formula; symmetry; theory; result
antifluorite Mg2Sn; -; r2SCAN+rVV10; "cell volume 305.3 Å³; number of formula units Z 4"
tetragonal Ca4SbAsBr2; I-4m2, tetragonal; PET-OMat-S (machine-learned potential); "cell volume 488.1 Å³; number of atoms in the cell 16"
orthorhombic Y2TiO5; Pnma; r2SCANh; "cell volume (Z = 4) 426.2 Å³; volume per atom 13.32 Å³"
BaZrF6; Cmme; HSE06 hybrid DFT; cell volume (32 atoms) 484.8 Å³
orthorhombic NbIrSi2; Pmc21, orthorhombic; optPBE-vdW; cell volume (8 atoms) 119.7 Å³
hexagonal Ca3ZrO5; P63/mmc, hexagonal; r2SCAN meta-GGA; "cell volume 230.9 Å³; number of formula units Z 2"
cubic Ru; Fm-3m, cubic; DFT (PBE); "cell volume 55.51 Å³; number of atoms in the cell 4"
orthorhombic Mo2S3Se; Pmc21, orthorhombic; r2SCAN+D3(BJ); "cell volume 222.6 Å³; number of atoms in the cell 12; volume per atom 18.55 Å³"
hexagonal FrCaI3; P63/mmc, hexagonal; r2SCAN+rVV10; "cell volume 452.9 Å³; number of formula units Z 2"
orthorhombic Sr2Ca2As2O; Cmm2, orthorhombic; r2SCAN meta-GGA; "cell volume 705.4 Å³; number of atoms in the cell 28"
SiC3; P-6m2; PET-OMat-S+D3(BJ) (machine-learned potential); "cell volume (Z = 1) 46.81 Å³; volume per atom 11.70 Å³"
rhombohedral PdSO; R3m, rhombohedral; PBE+D3(BJ); "cell volume (hexagonal axes, Z = 3) 144.1 Å³; volume per atom 16.02 Å³"
tetragonal ZrRuNiSi2; I-4m2, tetragonal; r2SCAN meta-GGA; cell volume (10 atoms) 144.7 Å³
monoclinic In5Al2GaTe8; C2, monoclinic; DFT (PBEsol); "cell volume 945.5 Å³; number of formula units Z 2; volume per atom 29.55 Å³"
monoclinic Na4CaFe3(PO4)4; P2/m, monoclinic; r2SCAN+U; "cell volume (28 atoms) 320.0 Å³; volume per atom 11.43 Å³"
B1 ZnS; -; DFT (PBEsol); "cell volume 126.7 Å³; number of atoms in the cell 8"
monoclinic Cu2Mg3GeO6; C2/m, monoclinic; r2SCAN meta-GGA; "cell volume 507.8 Å³; number of atoms in the cell 48; volume per atom 10.58 Å³"
monoclinic Ca2Ag3Ga; Cm, monoclinic; DFT (PBEsol); "cell volume (Z = 2) 261.5 Å³; volume per atom 21.79 Å³"
rhombohedral HfZrC2; R-3m, rhombohedral; SevenNet-l3i5 (machine-learned potential); "cell volume (hexagonal axes) 154.8 Å³; number of formula units Z 3"
tetragonal GdOCl; P4/nmm, tetragonal; r2SCAN meta-GGA; cell volume (6 atoms) 104.6 Å³
rhombohedral Sr2Th2As3P; R-3m, rhombohedral; r2SCAN+rVV10; "cell volume (hexagonal axes) 1385 Å³; number of formula units Z 6"
rhombohedral CaPdAuGa; R3m, rhombohedral; DFT (PBEsol); "cell volume (hexagonal axes) 243.0 Å³; number of atoms in the cell 12; volume per atom 20.25 Å³"
low quartz (SiO2); -; r2SCAN meta-GGA; "cell volume 113.9 Å³; number of formula units Z 3"
rhombohedral Li7SbO6; R3, rhombohedral; r2SCAN meta-GGA; cell volume (hexagonal axes, 42 atoms) 385.1 Å³
rhombohedral Ag3AsO4; R3c, rhombohedral; r2SCAN meta-GGA; cell volume (hexagonal axes, Z = 6) 696.1 Å³
tetragonal BaZnSnSe4; I-4, tetragonal; r2SCAN meta-GGA; "cell volume 440.6 Å³; number of formula units Z 2; volume per atom 31.47 Å³"
AlAs; -; DFT (PBE); "cell volume 188.7 Å³; number of formula units Z 4; volume per atom 23.59 Å³"
trigonal Au2SnBi; P-3m1, trigonal; BEEF-vdW; cell volume (8 atoms) 210.0 Å³
orthorhombic Li3N; Cmcm, orthorhombic; PET-OMAD-S (machine-learned potential); "cell volume 134.7 Å³; number of atoms in the cell 16"
monoclinic ZrTi3O8; Cm, monoclinic; r2SCAN meta-GGA; "cell volume 303.2 Å³; number of formula units Z 2"
tetragonal BaPbTi2O6; I4mm, tetragonal; SevenNet-l3i5 (machine-learned potential); cell volume (20 atoms) 288.1 Å³
trigonal HfTi2W3N6; P3m1, trigonal; RPBE; "cell volume 126.1 Å³; number of formula units Z 1"